Simulation summary

tetragonal Na-Ba-Ca compound NaBa$_3$Ca$_3$ (No. 107) was studied in DFT-r2SCAN, where its resistivity times mean free path equals 56.0 10⁻¹⁶ Ω m², its resistivity times mean free path, along the best axis equals 48.5 10⁻¹⁶ Ω m², its resistivity times mean free path, along the worst axis equals 81.5 10⁻¹⁶ Ω m² and its root-mean-square Fermi velocity equals 2.61 10⁵ m/s.